First-principles data

crystal  space group  system  theory  result
trigonal SiO$_{2}$(10-10)/orthorhombic BaPdS$_{2}$(110) interface  -  -  r2SCAN+rVV10  shortest nearest-neighbor distance across the interface 2.15 Å
Tm$_{3}$Cu$_{4}$Sn$_{4}$  C2/m  -  DFT (r2SCAN)  Tm 5d partial density of states at the Fermi level per eV per Tm atom 0.36; Cu 3d partial density of states at the Fermi level per eV per Cu atom 0.066; Sn 5s partial density of states at the Fermi level per eV per Sn atom 0.012; Sn 5p partial density of states at the Fermi level per eV per Sn atom 0.17
C$_{16}$H$_{13}$NO$_{4}$  P-1  -  r2SCAN+rVV10 shifted to the HSE06 gap  energy at which direct absorption first reaches 1 per micrometre 2.87 eV; computed onset–gap separation (E$_{onset}$ − E$_{gap}$) 0.07 eV; energy at which direct absorption first reaches 10 per micrometre 3.07 eV; absorption coefficient at 589 nm from direct transitions 0.00 per μm; η$_{max}$ of an ideal 0.5 μm thick solar cell (direct transitions only) 5.2 %
Ru2WNbTa2  No. 65  -1.5% uniaxial strain parallel to [001]  PET-OMAD-S (machine-learned potential)  minimum optical phonon frequency ω$_{min}$ at the Γ point (imaginary modes negative) 106.8 cm^-1